DFT results

NiCo3Rh2Ti2 (Fmmm), uniaxial strain ε = +1.2% along [001] by GGA-PBEsol => frequency of the lowest Γ-point optical mode (negative values denote imaginary frequencies) 107.0 cm-1
ordered Sn0.5Si0.5O2 (I4_1/a) by r²SCAN => frequency of the lowest Γ-point optical mode (negative values denote imaginary frequencies) 138.1 cm-1, mean electronic dielectric constant ε_∞ 4.006, zero-frequency electronic refractive index (directional average) 2.002, optical anisotropy Δn (n_e − n_o) 0.010
Ni2Mo (P6/mmm) by EAM (force field) => frequency of the lowest Γ-point optical mode (negative values denote imaginary frequencies) -28.14 cm-1
Hg4OTe3 (P3m1) by MACE-MPA-0 (machine-learned potential) => frequency of the lowest Γ-point optical mode (negative values denote imaginary frequencies) -88.49 cm-1
Ag2NiO2 (R-3m) by GGA-PBEsol => frequency of the lowest Γ-point optical mode (negative values denote imaginary frequencies) -37.51 cm-1
MgCaAsH (P4/nmm) by LDA+SOC => frequency of the lowest Γ-point optical mode (negative values denote imaginary frequencies) 99.48 cm-1
MgZrTeO6 (P312) by GGA-PBEsol => frequency of the lowest Γ-point optical mode (negative values denote imaginary frequencies) 42.89 cm-1
BiAuKRb (Ama2) by HSE => frequency of the lowest Γ-point optical mode (negative values denote imaginary frequencies) 30.15 cm-1